According to r²SCAN, recoil-free γ-ray resonance absorption by ruthenium-99 in YRu<sub>2</sub>GeSi [I4mm] has a Ru isomer shift δ (vs. Ru metal) of -0.37 mm/s, a Ru quadrupole coupling constant of 0.43 mm/s, an electric field gradient V<sub>zz</sub> at Ru of 5.49 ×10²¹ V/m² and a Ru quadrupolar asymmetry parameter η<sub>Q</sub> of 0.42.